Calculated properties

crystal & space group & system & functional & remark & result \\
\hline
tetragonal Na5CuO2Te & P4/mmm & - & DFT-PBEsol & - & hole conductivity effective mass (directional harmonic mean) 1.171 m0; Hill shear modulus 15.92 GPa; isotropic Young's modulus in the Voigt–Reuss–Hill (VRH) scheme 41.46 GPa; C11 63.69 GPa; C12 12.58 GPa \\
hexagonal Sc3Ru2RhSn3 & P-62m & - & DFT (r2SCAN) & - & density of states at the Fermi level 0.80 per eV per atom \\
Ba4TiSb4 & P42/nmc & Ba vacancy, in the growth that favours it most & r²SCAN+rVV10 with HSE06 band edges & - & defect formation energy at the valence band maximum (q = +2) 2.53 eV; defect formation energy at the valence band maximum (q = +1) 2.92 eV; defect formation energy at the valence band maximum (q = 0) 2.71 eV; defect formation energy at the valence band maximum (q = -1) 2.83 eV; defect formation energy at the valence band maximum (q = -2) 3.20 eV \\
monoclinic Be2PH & Pm & - & r²SCAN shifted to the HSE06 gap & - & refractive index (589 nm, 33° from c) 2.56; refractive index at 589 nm in a direction 53° from the a axis 2.80; refractive index along the b axis at 589 nm 2.95 \\
monoclinic Ti3MoB4 & Pm & - & DFT (r2SCAN) & - & real part of the dielectric function at 633 nm 7.7; imaginary part of the dielectric function at 633 nm 22 \\
monoclinic Rb2Cu3FeF12 & C2/m & - & r²SCAN+U & - & magnetic moment 0.17 Bohr magnetons per atom \\
tetragonal Na2BaSrSb2 & P-4m2 & - & hybrid DFT (HSE06) & - & lowest optical-branch frequency at the BZ center (negative for an imaginary mode) 52.42 cm⁻¹ \\
triclinic CuTaO3F & P-1 & at 300 K & DFT (r2SCAN) & - & median vg (heat carriers, highest-κ direction) 2.4 km/s; median heat-carrier lifetime in the most thermally conductive direction 15 ps \\
LaFe2C2 & Fmmm & - & hybrid DFT (HSE06) & - & electronic density of states near the Fermi level (within about 0.4 eV) 0.321 states/eV per atom \\
Ag2AuAsSe4 & I-4 & - & r²SCAN+rVV10 & - & shortest As–Se bond length 2.39 Å; shortest Au–Se bond length 2.56 Å; shortest Ag–Se bond length 2.61 Å \\
In4GaAlN6 & R3 & neutral Cu interstitial, 24-atom cell, from the pure elements & hybrid DFT (HSE06) & doubtful: it includes the strain energy of another functional's geometry & defect formation energy 3.79 eV \\
NaCl-type hafnium carbide & - & - & hybrid DFT (HSE06) & - & theoretical electronic band gap 0.00 eV \\
ZrRu on diamond(001) & - & - & r²SCAN with HSE06 band edges & this method failed its lab check & barrier height ΦBn 4.42 eV; barrier height ΦBp 0.88 eV \\
monoclinic AuGa5Te8 & C2 & hole-type charge carriers & r²SCAN + spin-orbit coupling & The undoped crystal's own electrons and holes change the coefficient by 10 μV/K or more up to 10¹⁸ per cm³ at 300 K, up to 10¹⁹ at 600 K and up to 10²⁰ at 900 K, and the second set's often at heavier doping and lower temperature too. Those values, of which some even have their sign reversed, hang on the gap, and on giving electrons and holes the same relaxation time. r2SCAN usually makes a gap too narrow. HSE06 gives these bands a gap of 0.44 eV & thermopower at 900 K for a doping level of 1e+18 cm⁻³ -80 μV/K; thermopower at 900 K for a doping level of 1e+19 cm⁻³ -29 μV/K; thermopower at 900 K for a doping level of 1e+20 cm⁻³ 194 μV/K; thermopower at 900 K for a doping level of 1e+21 cm⁻³ 77 μV/K \\
monoclinic Ti4W & P21/m & (010)-oriented surface, 6.9 Å film & HISS & - & electronic density of states near the Fermi level (within about 0.2 eV) 0.774 states/eV per atom \\
tetragonal Ca2NiRh3Ge4 & P-4m2 & - & DFT (r2SCAN) & - & density of states at the Fermi level 0.58 per eV per atom \\
hexagonal Hf5In & P-62m & (10-10)-oriented surface, 9.4 Å film & DFT-PBEsol & - & work function 3.38 eV \\
tetragonal Hf2TaVCr8 & P-4m2 & - & DFT (r2SCAN) & - & incompressibility 226 GPa \\
RbIF8 & P4/nmm & - & DFT (r2SCAN) & - & energy above the ground-state hull 0.0 meV atom⁻¹; cohesive energy 2.70 eV per atom; ρ_calc 4.21 g/cm^3; formation energy E_f calculated with spin–orbit coupling (SOC) -1.787 eV per atom \\
Cs6BaF8 & Fm-3m & - & r²SCAN + spin-orbit coupling & - & r²SCAN bandgap including SOC 5.94 eV \\
zinc-blende boron arsenide & - & Mn hopping between interstitial positions, +1 charge state, unpaired electrons: 4 & RPA+ on r²SCAN's orbitals & this method missed its lab check & migration energy barrier for 3D percolation 1.57 eV \\
monoclinic Hg2SnSiP4 & C2 & - & PET-MAD-S 1.6+D3(BJ) (machine-learned potential) & - & average volume per atom 22.8 Å³/atom \\
YNb2Al4 & I4/mmm & - & DFT (r2SCAN) & - & elastic constant C11 213 GPa; elastic constant C12 90.3 GPa; elastic constant C13 65.9 GPa; elastic constant C33 210 GPa; elastic constant C44 82.7 GPa; elastic constant C66 115 GPa \\
CsCl-type TbMg(110)/zinc-blende BN(110) & - & - & r²SCAN+rVV10 & - & shortest film–substrate distance 2.13 Å; interface dipole (ID) -0.96 eV \\
monoclinic Y2CoSn2 & C2/m & - & DFT (r2SCAN) & - & number of 4d electrons per yttrium atom in filled states 2.1; DOS-weighted average of E − EF over occupied Y 4d states -2.03 eV; number of 3d electrons per cobalt atom in filled states 7.9; DOS-weighted average of E − EF over occupied Co 3d states -1.83 eV; number of 5s electrons per tin atom in filled states 1.4; DOS-weighted average of E − EF over occupied Sn 5s states -7.78 eV \\
AgZn3GaS5 & P1 & S vacancy, site 1a at 0.1 0.13 0.4, in the growth that favours it most & r²SCAN with HSE06 band edges & further charges may be stable & defect formation energy at the valence band maximum (q = +2) 0.13 eV; defect formation energy at the valence band maximum (q = +1) 1.54 eV; defect formation energy at the valence band maximum (q = 0) 2.12 eV; defect formation energy at the valence band maximum (q = -1) 4.70 eV; defect formation energy at the valence band maximum (q = -2) 7.21 eV \\
cubic Laves phase NdMg2(100)/B3 AlSb(100), lattice match 2 & - & - & r²SCAN+rVV10 & - & shortest film–substrate distance 2.85 Å; interface dipole (ID) -1.27 eV \\
rhombohedral CdZn6S7 & R3m & Bi substitutional on Zn (Bi_Zn) (site 2 of 6), 1 in 18 & DFT-PBEsol & - & substitutional energy 3.01 eV \\
monoclinic NaCa2LaO4 & P2/m & - & DFT (r2SCAN) & - & ΔE(VB1–VB2) 0.21 eV \\
tetragonal Mn4N3 & I4/mmm & - & DFT (r2SCAN) & not an altermagnet & current spin polarization along the optimal direction 0.00 %; maximal altermagnetic spin-splitting energy 0.00 eV; average AM spin splitting 0.000 eV \\
chalcopyrite CuBSe2 & I-42d & holes & r²SCAN + spin-orbit coupling & - & thermopower at 300 K for a doping level of 1e+18 cm⁻³ 421 μV/K; thermopower at 300 K for a doping level of 1e+19 cm⁻³ 235 μV/K; thermopower at 300 K for a doping level of 1e+20 cm⁻³ 115 μV/K; thermopower at 300 K for a doping level of 1e+21 cm⁻³ 64 μV/K \\
orthorhombic Ca4InSi3 & Pmm2 & - & DFT (r2SCAN) & metallic, and in good metals electrons carry most of the heat & Pugh's ratio B/G 1.32; longitudinal speed of sound 5.88 km/s; transverse sound velocity 3.61 km/s; average elastic wave velocity vm 3.98 km/s; θD 402 K; minimum lattice thermal conductivity 0.84 W/(m·K) \\